DFT results

| formula | symmetry | theory | result |
|---|---|---|---|
| InN2Sc | P3m1, No. 156 | r²SCAN+D3(BJ)-ATM | volume of the unit cell (4 atoms) 59.28 Å³ |
| ZrRuN2 | R-3m | MACE-MPA-0 (machine-learned potential) | unit-cell volume (hexagonal axes, Z = 3) 130.6 Å³; volume per atom 10.89 Å³ |
| L12 AlTi3 | - | r2SCAN | volume of the unit cell 66.36 Å³; number of formula units Z 1 |
| Mg2O5Sc2 | Cmcm, No. 63 | r2SCAN | cell volume V (36 atoms) 380.2 Å³ |
| T′-phase CuO4Pr2 | - | r2SCAN | volume of the unit cell 195.7 Å³; number of atoms in the cell 14; volume per atom 13.98 Å³ |
| CGe3 | P-4m2, No. 115 | PET-OMat-S (machine-learned potential) | conventional cell volume (8 atoms) 138.8 Å³; volume per atom 17.35 Å³ |
| AgNb5 | Cmmm, No. 65 | SG4 | cell volume V 208.1 Å³; number of formula units Z 2 |
| naphthalene (C10H8) | - | rVV10 | unit cell volume 332.1 Å³; number of atoms in the cell 36 |
| RbKBa4Bi2O10 | C2/m | HSE06 | volume of the unit cell 676.6 Å³; number of formula units Z 2 |
| AuGe | P63/mmc, No. 194 | AM05 | volume of the unit cell (Z = 2) 77.04 Å³ |
| NiAs-type MgO | P63/mmc, No. 194 | r2SCAN | unit cell volume 38.09 Å³; number of atoms in the cell 4 |
| AsK2Rb | Fm-3m, No. 225 | r2SCAN | volume of the conventional unit cell 541.3 Å³; number of formula units Z 4 |
| AgLaYZn | P4mm, No. 99 | PET-MAD-S 1.6 (machine-learned potential) | unit cell volume (4 atoms) 100.0 Å³ |
| AgHgVO4 | Fdd2 | r²SCAN+U | volume of the unit cell (56 atoms) 814.8 Å³ |
| MoCrCo | Imma | r2SCAN | volume of the unit cell 149.8 Å³; number of atoms in the cell 12 |
| Be15Ga2Te24Zn7 | P1, No. 1 | r²SCANh | conventional cell volume 1192 Å³; number of formula units Z 1 |